Simulation summary

According to DFT-PBEsol, monoclinic ordered HfTe1.5Se0.5 in Cm (remark: doubtful: it includes the strain energy of another functional's geometry) has a mixing energy relative to HfSe2 and HfTe2 in the P-3m1 structure of 4.416 meV per atom.
At the DFT (r2SCAN) level, orthorhombic Zr3Fe4Ge2Si2 in Immm shows a Zr 4d projected DOS at the Fermi level (states/eV per Zr atom) of 0.53, a Fe 3d projected DOS at the Fermi level (states/eV per Fe atom) of 0.79, a Ge 4s projected DOS at the Fermi level (states/eV per Ge atom) of 0.008, a Ge 4p projected DOS at the Fermi level (states/eV per Ge atom) of 0.12 and a Si 3p projected DOS at the Fermi level (states/eV per Si atom) of 0.13.
According to DFT (r2SCAN), L12 TaRh3 in Pm-3m (uniaxially strained by -3.6% along [110]) has a lowest zone-center optical phonon frequency (negative if imaginary) of 121.7 cm⁻¹.
At the DFT (r2SCAN) level, rhombohedral LaZrP2 in R-3m shows a C11 of 179 GPa, a C12 of 51.8 GPa, a C13 of 76.4 GPa, a C33 of 180 GPa, a C44 of 87.1 GPa and a C14 of 28.9 GPa.
At the DFT (r2SCAN) level, orthorhombic Zr2CuGeSi3 in Cmcm shows a compression modulus of 132 GPa.
At the r2SCAN+rVV10 level, monoclinic EuUBr6 in C2/c shows a net magnetic moment μ of 0.28 Bohr magnetons per atom.
At the DFT (r2SCAN) level, monoclinic Pb2TiO(SeO3)2ClF in P2_1 (remark: signs depend on the cell's orientation) shows a d34 of -2.5 pC/N and a d36 of 0.9 pC/N.
At the DFT (r2SCAN) level, tetragonal Sc2MgAl in P4/mmm shows a reflectance (λ = 450 nm) of 56 %, a reflectance (λ = 550 nm) of 60 %, a reflectance (λ = 633 nm) of 59 % and a reflectance (λ = 650 nm) of 59 %.
According to r2SCAN+rVV10, the Pm-3m ScAl3(100)/P4/nmm PrSF(001) interface has a d_min (film–substrate) of 2.51 Å and an interface dipole Δ of -1.22 eV.
According to r2SCAN+D3(BJ)-ATM, rhombohedral CuGaC4P3N in R3m has a volume per atom of 25.3 Å^3/atom.
According to r2SCAN+rVV10, monoclinic Ca6As2PCl3 in C2/m has an energy separation between the two highest valence bands of 0.00 eV.
According to r2SCAN+rVV10 with HSE06 band edges, P4/mmm FeNi(101)/Cmce KO(110) (remark: this method failed a lab check: a barrier's change between two metals on one substrate) has a barrier height ΦBn of 2.34 eV and a barrier height ΦBp of 1.90 eV.
At the DFT (r2SCAN) level, Rb2RhU3O12 in R-3m shows a volume per atom of 17.7 Å^3/atom.
At the r2SCAN+U level, inverse spinel CuFe2O4 in Imma shows a 1D u_rms(Cu) at 298 K of 0.073 Å, a 1D u_rms(Fe) at 298 K of 0.068 Å and a 1D u_rms(O) at 298 K of 0.076 Å.
According to DFT (r2SCAN), orthorhombic TbRuGe in Pnma has a Ru–Ge nearest-neighbor distance of 2.51 Å and a Tb–Ru nearest-neighbor distance of 2.93 Å.
According to DFT (r2SCAN), Ca2Rh3AlSi4 in P-4m2 has a product of resistivity and electron mean free path along the least favourable axis of 36.6 ×10⁻¹⁶ Ω m².